Crystal	Space group	Functional	Computed band gap [eV]
Sc5AsS5	C2/m	HSE06 hybrid DFT	0.00